First-principles data

[PBE] LiGdO2 [P2_1/c]: ρ = 6.94 g/cm^3, formation energy with respect to competing phases = 20 meV atom⁻¹, E_coh = 5.72 eV atom⁻¹
[WC] Cd3Pb [Pm-3m]: calculated band gap = 0.00 eV
[VASP (PBEsol)] InAs with a GaAs content of 47% and zinc doping of 10^19.3 cm⁻³, for a growth temperature of 500 °C and an anion share of 0.8: log10 of the free hole concentration p in cm⁻³ = 19.30, acceptor level measured from the valence-band edge = 0.0181 eV, log10 dopant solubility [cm^-3] = 20.34, supersaturation Δμ = -0.380 eV
[PBEsol] Li4Al3GaO8 [C2]: formation enthalpy = -2.58 eV atom⁻¹